r2SCAN+rVV10 predicts that a tetragonal Cr5B3(101)/cubic ZnSe(110) stack has a shortest distance across of 2.14 Å and an interface dipole of 0.409 eV. r2SCAN+rVV10 gives a L12 NbIr3(100)/tetragonal Ba2SnO4(001) stack a shortest distance across of 1.99 Å and an interface dipole of 4.28 eV. r2SCAN+rVV10 predicts that a trigonal Sb2Te(0001)/rhombohedral NaBiO3(0001) stack has a shortest distance across of 3.16 Å and an interface dipole of 0.0673 eV. r2SCAN+rVV10 predicts that a C15 ScNi2(100)/tetragonal HfO2(100) stack, fit 3 has a shortest distance across of 2.06 Å and an interface dipole of 0.661 eV. r2SCAN+rVV10 gives a cubic Y3Al5O12(110)/orthorhombic SrHfO3(001) stack a shortest distance across of 1.75 Å. r2SCAN+rVV10 predicts that a cubic Ir(110)/cubic La2O3(110) stack has a shortest distance across of 2.04 Å and an interface dipole of 2.73 eV. r2SCAN+rVV10 gives a cubic VN(100)/tetragonal Ag4SiO4(111) stack a shortest distance across of 1.81 Å and an interface dipole of -1.64 eV. r2SCAN+rVV10 gives Pm-3m VTc(110) on Cmc21 Si2N2O(110) a shortest distance across of 1.87 Å and an interface dipole of -0.181 eV. r2SCAN+rVV10 gives I-42d CuAlTe2(001) on I4/mmm Sr3Ti2O7(001) a shortest distance across of 2.74 Å. r2SCAN+rVV10 gives Im-3m Ra(111) on Pmn21 Cu2HgSiS4(010) a shortest distance across of 2.97 Å and an interface dipole of -2.98 eV. r2SCAN+rVV10 gives a hexagonal Be(0001)/tetragonal Sr2ZnN2(001) stack a shortest distance across of 3.14 Å and an interface dipole of 3.54 eV. r2SCAN+rVV10 predicts that Im-3 CoSb3(110) on F-43m YNiBi(110) has a shortest distance across of 2.53 Å. r2SCAN+rVV10 predicts that a C15 NdMg2(110)/SiO2(100) [I-42d] stack has a shortest distance across of 1.98 Å. r2SCAN+rVV10 gives a cubic ScPt3(100)/cubic NaCl(100) stack, fit 2 a shortest distance across of 2.91 Å and an interface dipole of 1.18 eV. r2SCAN+rVV10 gives a trigonal GeO2(10-11)/rhombohedral B(11-20) stack a shortest distance across of 1.42 Å. r2SCAN+rVV10 gives a hexagonal TaSi2(10-11)/hexagonal AlN(10-10) stack a shortest distance across of 1.79 Å and an interface dipole of 0.713 eV.